DFT results

LiSm2SbO6 [P21/c, monoclinic] / hybrid DFT (HSE06) (remark: 4f levels left out) / calculated least direct gap: 6.24 eV
potassium cyanide (KCN) [R3m, rhombohedral] / hybrid DFT (HSE06) / calculated least direct gap: 7.25 eV / calculated band gap with spin-orbit coupling: 6.71 eV
CuIn2F8 [C2/m, monoclinic] / hybrid DFT (HSE06) / calculated least direct gap: 4.73 eV
Ba4ZrV3O12 [C2] / hybrid DFT (HSE06) / calculated least direct gap: 2.42 eV